- stannite SnHgCu2Se4: DFT (r2SCAN) energy above hull 0.0 meV/atom, cohesive energy 3.04 eV/atom, states at Fermi level 0.008 per eV per atom, unenhanced Sommerfeld coefficient 0.16 mJ/(mol K²), density 6.41 g/cm³, formation energy with spin-orbit coupling -0.335 eV/atom [experiment: density = 6.531 g/cm³ (stannite, 300 K, X-ray)]
- AlNi6La2Si (space group C2/m, no. 12): DFT (r2SCAN) energy above hull 85 meV/atom, cohesive energy 4.83 eV/atom, states at Fermi level 0.65 per eV per atom, unenhanced Sommerfeld coefficient 15.2 mJ/(mol K²), density 6.84 g/cm³